Calculated properties

Compound, Space group, System, Theory, Result, expt.
Tl₃Y₂PuS₆, "C2/m, no. 12", -, r2SCAN+rVV10, average Bader charge of Tl 0.61 e; average Bader charge of Y 2.01 e; average Bader charge of Pu 1.81 e; average Bader charge of S -1.28 e, -
LaInS₃, "Pnma, no. 62", -, r²SCAN, shear elastic modulus 39.1 GPa; elastic modulus 101 GPa; Poisson's ratio (μ) 0.29; calculated density 5.23 g cm⁻³; bulk modulus B 78.9 GPa; Ranganathan–Ostoja-Starzewski anisotropy index 0.11, "LaInS3 (orthorhombic, Pbam): density 4.71 g/cm³ (X-ray density)"
C26H32N2NiO2S4, P-1, -, r2SCAN+rVV10, modulus of the nickel nuclear quadrupole coupling e²Qq/h 65.2 MHz; maximum nickel nuclear quadrupole resonance (NQR) frequency 32.8 MHz; electric field gradient (EFG) Vzz at oxygen nuclei 14.5 ×10²¹ V/m²; EFG asymmetry parameter η at the O site 0.28; modulus of the oxygen nuclear quadrupole coupling e²Qq/h 8.96 MHz; maximum oxygen nuclear quadrupole resonance (NQR) frequency 2.65 MHz, -
Ge₄TeSe₃, "R3̄m, no. 166", -, HSE06, calculated smallest valence-to-conduction band separation at the same k-point 0.60 eV; calculated Eg^SOC 0.24 eV, -
Ba₂Mg₂P₃, "C2/m, no. 12", T = 300 K, r2SCAN+rVV10, a-axis lattice thermal conductivity of a single 100 nm grain 1.6 W/(m·K); lattice contribution to the thermal conductivity along b within one grain of size 100 nm 2.9 W/(m·K); c-axis κph within one 100 nm crystallite 1.5 W/(m·K), -
TiV₅Ir₂, "P4̄m2, no. 115", -, r²SCAN, nearest-neighbour spacing d(V–V) 2.38 Å; minimum titanium–vanadium bond distance d_min 2.40 Å; minimum vanadium–iridium bond distance d_min 2.67 Å, -
TiTa3Mo2, P4/mmm, -, r²SCAN, calculated Eg^SOC 0.00 eV, -
YNiZnSi₂, "I4̄m2, no. 119", -, r²SCAN, ε1 at 633 nm -0.53; imaginary dielectric function ε2(633 nm) 16, -
CoAuF5, C2/c, -, r2SCAN+U, calculated density 5.91 g cm⁻³; ΔHf (incl. SOC) -1.711 eV atom⁻¹, -
MnTeSe₄, "C2/m, no. 12", -, r2SCAN+rVV10, modulus of the Mn atomic spin moment with SO coupling 3.37 Bohr magnetons; total spin moment (SOC included) 3.03 μB per formula unit, -
CsYHgSe3, Cmcm, -0.75% uniaxial strain along [010], GGA-PBEsol, conduction-band effective mass 0.21 mₑ, -
Pd₃S, "Cmcm, no. 63", "(112) face, slab: large", r²SCAN, O adsorption energy (r2SCAN) 1.58 eV; OH adsorption energy (r2SCAN) 0.00 eV; r2SCAN adsorption energy of O relative to that of OH 1.58 eV, -
FeS, "P6̄2m, no. 189", -, r2SCAN+rVV10, B0 98 GPa, "FeS (troilite, P-62c): bulk modulus 82 GPa (single crystal, diamond-anvil XRD)"
KPbLaCl₆, "P4₂nm, no. 102", -, r2SCAN+rVV10, number of 3p electrons per potassium atom in filled states 6.0; centroid of the occupied K 3p PDOS (E_VBM = 0) -11.18 eV; number of 6s electrons per lead atom in filled states 2.0; centroid of the occupied Pb 6s PDOS (E_VBM = 0) -5.50 eV; number of 6p electrons per lead atom in filled states 1.2; number of 5d electrons per lanthanum atom in filled states 1.5, -
SrPdAg₂In, "Imm2, no. 44", -, r²SCAN, bare plasma frequency ωpl 5.41 eV; rms Fermi velocity ⟨v_F²⟩^(1/2) 7.73 ×10⁵ m/s; ρ0 × λ 14.1 ×10⁻¹⁶ Ω m²; min. plasma freq. 4.87 eV; maximum plasma frequency 5.88 eV; product of resistivity and electron mean free path along the most favourable axis 12.0 ×10⁻¹⁶ Ω m², -
LaRuCoB₂, "I4̄m2, no. 119", -, HSE06, mean density of states in a window of roughly ±0.2 eV centred on EF 0.151 states/eV per atom, -
ZrTi₅N₄, "C2/m, no. 12", (112̄) face, r²SCAN, vacuum work function 3.19 eV, -
Y₇C₂Bi₃, "Cmmm, no. 65", -, r2SCAN+rVV10, Y 4d partial density of states at the Fermi level per eV per Y atom 0.80; C 2p partial density of states at the Fermi level per eV per C atom 0.13; Bi 6s partial density of states at the Fermi level per eV per Bi atom 0.026; Bi 6p partial density of states at the Fermi level per eV per Bi atom 0.11, -
half-Heusler NbRuSb, "F4̄3m, no. 216", "(110) face, top layer NbRuSb, then NbRuSb, from the bulk band edges", r²SCAN, E_vac − E_CBM 3.80 eV, -
CdZnSn₂As₄, "I4̄, no. 82", (121) face, r2SCAN+rVV10, specific surface energy 0.77 J/m², -
CuB₂C₈N₈, "C2/m, no. 12", -, r2SCAN+rVV10, number of 2p electrons per nitrogen atom in filled states 3.6; centroid of the occupied N 2p PDOS (E_VBM = 0) -3.21 eV, -
KTl₂TmF₆, "P2₁/c, no. 14", -, r²SCAN, effective mass of electrons at an angle of 2° to the normal of the ab plane 0.50 mₑ; electron effective mass at 2° from the a axis 0.66 mₑ; electron effective mass along [010] 0.69 mₑ, -
perovskite GdMnO₃, -, -, r2SCAN+U, effective valence band density of states (300 K) 1.2e+20 cm^-3; energy offset ΔE to the next same-spin valence band 0.52 eV; E_VBM − E_VBM(opposite spin) 1.65 eV, -
BaCoGe2, Cmcm, -, r²SCAN, logarithmic volume derivative of the magnetic moment 1.00; bulk modulus B 54.7 GPa, -